[r²SCAN+U and HSE06] NiGeO3 (space group #51) (remark: has imaginary modes): electronic permittivity = 3.72, refractive index = 1.93, birefringence = 0.068, reflectance below the gap = 0.101, electronic polarisability = 6.28 Å³ per formula unit, highest polar longitudinal frequency = 877 cm-1
[r²SCAN+rVV10 with HSE06 band edges] cubic HfO2(110)/cubic BeSe(110): valence offset (film less substrate) = -2.55 eV, conduction offset (film less substrate) = -0.451 eV
[DFT-r2SCAN] K3SbS4 (space group #36): mean electronic permittivity = 3.70, mean static permittivity = 7.0, mean polar phonon = 24 meV, mean phonon = 21 meV
[DFT-r2SCAN] Sc5CS5 (space group #12): reflectance (450 nm) = 26 %, reflectance (550 nm) = 29 %, reflectance (633 nm) = 27 %, reflectance (650 nm) = 26 %